First-principles data

When Al2 Ir3 Sr1 (P6/mmm) is calculated with SevenNet-0 (machine-learned potential) (remark: without LO-TO splitting), the highest-frequency Γ mode without LO–TO splitting is 327 cm^-1.
When Co1 Hf2 Mn1 (Fm-3m) (double counting: fixed, bands: pbesol, kelvin: 600) is calculated with PBEsol+DMFT at 600 K with a fixed double counting, paramagnetic, the DMFT bandgap Eg in the PM phase is 0.0 eV, the DMFT mass enhancement 1/Z is 1.52, the Sommerfeld coefficient γ per formula unit from DMFT is 8.3 mJ/(mol K²), the long-time local moment from DMFT is 0.31 μB and the largest instantaneous local magnetic moment along one axis from DMFT is 1.78 μB.
When chalcopyrite lithium gallium telluride is calculated with HSE06 with spin-orbit coupling, the computed E_gap is 2.21 eV. Experiment gives LiGaTe2 (I-42d) a band gap of 2.41 eV (chalcopyrite, single crystal, 298 K).
We ran DFT-r2SCAN on Mg2Sc2Ag3Zn (P-4m2) and found that its calculated density is 5.899 g/cm³, its average nearest-neighbor distance is 2.881 Å, its cell parameter a is 4.721 Å, its lattice constant c is 6.664 Å and its average nearest-neighbor distance at the 8-coordinate Ag site is 2.893 Å.